Simulation summary

CuMgPdSn (space group F-43m) by DFT (PBEsol) => lowest optical-branch frequency at the BZ center (negative for an imaginary mode) 93.29 1/cm, coefficient of linear expansion at 300 K averaged over the three principal axes 21.59 ppm/K, thermodynamic Grüneisen parameter γ_th at 300 K 2.896, heat capacity at 300 K under constant pressure 101.44 J/(mol K), third-law entropy at 298.15 K 162.36 J/(mol K)
wurtzite ZnSe (space group P63mc) by PET-OMAD-S (machine-learned potential) => lowest optical-branch frequency at the BZ center (negative for an imaginary mode) 54.04 1/cm, coefficient of linear expansion at 300 K averaged over the three principal axes 8.962 ppm/K, linear thermal expansion coefficient perpendicular to the c axis at 300 K 9.161 ppm/K, α_c at 300 K 8.562 ppm/K, thermodynamic Grüneisen parameter γ_th at 300 K 0.974, heat capacity at 300 K under constant pressure 47.70 J/(mol K) [measured: ZnSe (F-43m): linear thermal expansion coefficient = 7 10⁻⁶/K (298 K, approximate value), linear thermal expansion coefficient = 7.6 10⁻⁶/K (300 K), Grüneisen parameter = 0.75 (high-temperature value, thermal expansion), heat capacity = 51.4 J/(mol K); ZnSe (zinc blende, F-43m): linear thermal expansion coefficient = 7.4 10⁻⁶/K]
NaZnAs (space group P4/nmm) by DFT (PBEsol) => lowest optical-branch frequency at the BZ center (negative for an imaginary mode) 69.02 1/cm, coefficient of linear expansion at 300 K averaged over the three principal axes 22.11 ppm/K, linear thermal expansion coefficient perpendicular to the c axis at 300 K 20.86 ppm/K, α_c at 300 K 24.63 ppm/K, thermodynamic Grüneisen parameter γ_th at 300 K 1.406, heat capacity at 300 K under constant pressure 73.86 J/(mol K)
SnGeSe4 (space group I-4) by DFT (PBEsol) => lowest optical-branch frequency at the BZ center (negative for an imaginary mode) 40.09 1/cm, coefficient of linear expansion at 300 K averaged over the three principal axes 13.77 ppm/K, thermodynamic Grüneisen parameter γ_th at 300 K 0.373, heat capacity at 300 K under constant pressure 142.86 J/(mol K), third-law entropy at 298.15 K 250.86 J/(mol K)
YTlS2 (space group R-3m, rhombohedral) by DFT (PBEsol) => lowest optical-branch frequency at the BZ center (negative for an imaginary mode) 51.20 1/cm, coefficient of linear expansion at 300 K averaged over the three principal axes 16.98 ppm/K, linear thermal expansion coefficient perpendicular to the c axis at 300 K 12.54 ppm/K, α_c at 300 K 25.86 ppm/K, thermodynamic Grüneisen parameter γ_th at 300 K 1.675, heat capacity at 300 K under constant pressure 96.80 J/(mol K)
SiS2 (space group P41212) by DFT (PBEsol) => lowest optical-branch frequency at the BZ center (negative for an imaginary mode) 57.60 1/cm, coefficient of linear expansion at 300 K averaged over the three principal axes 14.48 ppm/K, thermodynamic Grüneisen parameter γ_th at 300 K 0.702, heat capacity at 300 K under constant pressure 62.40 J/(mol K), third-law entropy at 298.15 K 74.55 J/(mol K) [measured: SiS2 (Ibam): heat capacity = 77.5 J/(mol K) (298 K), standard entropy = 80 J/(mol K)]
Na2Te (space group Fm-3m) by DFT (PBEsol) => lowest optical-branch frequency at the BZ center (negative for an imaginary mode) 137.5 1/cm, coefficient of linear expansion at 300 K averaged over the three principal axes 27.00 ppm/K, thermodynamic Grüneisen parameter γ_th at 300 K 1.297, heat capacity at 300 K under constant pressure 74.88 J/(mol K), third-law entropy at 298.15 K 124.83 J/(mol K) [measured: heat capacity = 77.3 J/(mol K) (C1 type, 298.15 K)]
In2ScYN4 (space group R-3m, rhombohedral) by PET-OMAD-S (machine-learned potential) => lowest optical-branch frequency at the BZ center (negative for an imaginary mode) 89.72 1/cm, coefficient of linear expansion at 300 K averaged over the three principal axes 9.349 ppm/K, linear thermal expansion coefficient perpendicular to the c axis at 300 K 9.454 ppm/K, α_c at 300 K 9.140 ppm/K, thermodynamic Grüneisen parameter γ_th at 300 K 1.811, heat capacity at 300 K under constant pressure 167.28 J/(mol K)
MoTaN (space group P4/nmm, tetragonal) by DFT (PBEsol) => lowest optical-branch frequency at the BZ center (negative for an imaginary mode) 111.4 1/cm, coefficient of linear expansion at 300 K averaged over the three principal axes 5.010 ppm/K, thermodynamic Grüneisen parameter γ_th at 300 K 1.768, heat capacity at 300 K under constant pressure 61.83 J/(mol K), third-law entropy at 298.15 K 67.80 J/(mol K)
AuSb2 (space group Pa-3), at 8 GPa by PET-OMAD-S (machine-learned potential) => lowest optical-branch frequency at the BZ center (negative for an imaginary mode) 43.27 1/cm, coefficient of linear expansion at 300 K averaged over the three principal axes 7.126 ppm/K, thermodynamic Grüneisen parameter γ_th at 300 K 1.496, heat capacity at 300 K under constant pressure 72.99 J/(mol K), third-law entropy at 298.15 K 125.85 J/(mol K) [measured: AuSb2 (Pa-3) at ambient pressure: heat capacity = 18.5 cal/(mol K) (298 K), standard entropy = 119.2 J/(mol K) (298 K)]
defect chalcopyrite ZnGa2Se4 (space group I-4) by DFT (PBEsol) => lowest optical-branch frequency at the BZ center (negative for an imaginary mode) 77.33 1/cm, coefficient of linear expansion at 300 K averaged over the three principal axes 8.640 ppm/K, thermodynamic Grüneisen parameter γ_th at 300 K 0.664, heat capacity at 300 K under constant pressure 165.90 J/(mol K), third-law entropy at 298.15 K 253.82 J/(mol K) [measured: ZnGa2Se4 (phase not stated): heat capacity = 166.6 J/(mol K) (300 K, smoothed values)]
L12 Ir3Zr (space group Pm-3m, cubic) by PET-OMAD-S (machine-learned potential) => lowest optical-branch frequency at the BZ center (negative for an imaginary mode) 137.6 1/cm, coefficient of linear expansion at 300 K averaged over the three principal axes 7.101 ppm/K, thermodynamic Grüneisen parameter γ_th at 300 K 2.147, heat capacity at 300 K under constant pressure 96.64 J/(mol K), third-law entropy at 298.15 K 139.60 J/(mol K)